Simulation summary

ε-titanium monoxide by r2SCAN+U → elastic compliance sum S11 + S12 at 0 K 2.48 1/TPa, elastic compliance S13 at 0 K -0.64 1/TPa, elastic compliance S33 at 0 K 3.12 1/TPa